Crystal & Space group & Theory & Birefringence Δn calculated with HSE06 & HSE06 refractive index & experiment \\
\hline
calcium zirconate (CaZrO3) & R-3 & HSE06, on the structure from r²SCAN, of the electrons alone, at long wavelengths & 0.116 & 1.901 & CaZrO3 (orthorhombic perovskite, Pnma): refractive index = 2.06 (at 589 nm, greatest principal value) \\